Simulation summary

compound, symmetry, theory, remark, result
tungsten trisulfide, "P4/ncc, No. 130", DFT-LDA, -, volume of the unit cell 361.3 Å³; number of formula units Z 4
Mo₆PtRh, "Pm3̄, No. 200", PET-OMAD-S (machine-learned potential), -, volume of the unit cell (8 atoms) 120.6 Å³; volume per atom 15.07 Å³
Ag₂MnSiS₃Se, "Cm, No. 8", hybrid DFT (HSE06), -, volume of the unit cell 361.1 Å³; number of formula units Z 2
TaMo3, Immm, DFT (r2SCAN), -, volume of the unit cell (8 atoms) 128.9 Å³
MgSiCo2, Fm-3m, DFT (r2SCAN), -, volume of the unit cell (16 atoms) 178.9 Å³
ScPt2In7, I4/mmm, DFT (r2SCAN), -, volume of the unit cell (20 atoms) 449.2 Å³
PdRh2, I4/mmm, MS2, -, volume of the unit cell (6 atoms) 83.16 Å³
In₆Ga₂NAs₇, "P1, No. 1", PET-OMat-S (machine-learned potential), -, volume of the unit cell (Z = 1) 382.4 Å³
Ba4CuNiF12, C2/m, DFT (PBEsol), doubtful, volume of the unit cell (36 atoms) 529.8 Å³
CrMo₂Au₁₂, "I4/m, No. 87", DFT (r2SCAN), -, volume of the unit cell 516.9 Å³; number of formula units Z 2
SrCaSn₂O₆, "I4̄2m, No. 121", SevenNet-l3i5 (machine-learned potential), -, volume of the unit cell 267.5 Å³; number of formula units Z 2
ordered Mg₀.₅Cd₀.₅S₀.₅Te₀.₅, "P3m1, No. 156", vdW-DF3-opt2, -, volume of the unit cell 116.5 Å³; number of atoms in the cell 4
CdTe, R3m, mBEEF, -, "volume of the unit cell (hexagonal axes, 18 atoms) 637.6 Å³"
Na9Ir2O9, P-1, DFT (r2SCAN), -, volume of the unit cell 269.4 Å³; number of formula units Z 1; volume per atom 13.47 Å³
RhCu₄, "I4/m, No. 87", OFR2, -, volume of the unit cell (10 atoms) 119.0 Å³
epsilon-tantalum nitride, "P6̄2m, No. 189", DFT (PBEsol), -, volume of the unit cell 67.43 Å³; number of atoms in the cell 6; volume per atom 11.24 Å³
Ni₃Pd₃In₂Sn₄, "Imm2, No. 44", PET-OMat-S (machine-learned potential), -, volume of the unit cell 463.6 Å³; number of formula units Z 2
HfPdZn4, P4/mmm, PET-MAD-S 1.6 (machine-learned potential), -, volume of the unit cell 91.26 Å³; number of formula units Z 1; volume per atom 15.21 Å³
MgHgZn₂Te₄, "P3m1, No. 156", hybrid DFT (HSE06), -, volume of the unit cell 254.1 Å³; number of formula units Z 1
Al₅GaN₆, "P31m, No. 157", DFT-LDA, -, volume of the unit cell (12 atoms) 123.9 Å³
ZrRhCu, "Pnma, No. 62", DFT (r2SCAN), -, volume of the unit cell (12 atoms) 193.0 Å³; volume per atom 16.08 Å³
MgTiN₂, "Pnma, No. 62", DFT (PBEsol), -, volume of the unit cell 181.6 Å³; number of formula units Z 4
SnSi7, P-43m, r2SCAN+rVV10, -, volume of the unit cell 172.9 Å³; number of formula units Z 1
ordered Mg₂RhGa₀.₅Al₀.₅, "P6̄m2, No. 187", DFT (r2SCAN), -, volume of the unit cell 139.9 Å³; number of atoms in the cell 8